DFT results

Calculations on Ga₃IrCa₂ (No. 166) with DFT (r2SCAN) yield an energy above hull of 99 meV/atom, a cohesive energy of 3.89 eV/atom, a states at Fermi level of 0.39 per eV per atom, an unenhanced Sommerfeld coefficient of 5.58 mJ/(mol K²), a density of 7.11 g/cm³ and a formation energy with spin-orbit coupling of -0.583 eV/atom. Calculations on W₃TeO₁₂ (No. 1) with r2SCAN+U, harmonic yield a ratio of the lowest phonon gap's upper edge to its lower (1 if there is no gap) by r2SCAN+U of 1.25, a zero-point energy by r2SCAN+U of 75.5 meV per atom and a vibrational entropy at 298 K by r2SCAN+U of 285 J/(mol K).